DFT results

Crystal; Space group; System; Functional; Remark; Average electron effective mass [m0]
AcRbGeO4; P21/m, no. 11; -; DFT-r2SCAN; -; 0.43
CsSr2BiO5; Immm; -; DFT-r2SCAN; -; 0.62
C18H9BBrF2N3; P-1, no. 2; -; r²SCAN+rVV10; -; 5.40
P3N3Cl3F3; Cmc21; -; r²SCAN+rVV10; -; 1.00
cubic double perovskite NbAlSr2O6; -; under biaxial strain of -1.5% in the (001) plane; DFT-r2SCAN; -; 0.92
Bi2CsCl7; Cmmm, no. 65; -; r²SCAN+rVV10; -; 0.25
NaSbF6; R-3, no. 148; -; DFT-r2SCAN; -; 0.89
ordered Sn0.5Ge0.5Se; Pmn21, no. 31; -0.5% axial strain in the [100] direction; rev-vdW-DF2; doubtful; 0.24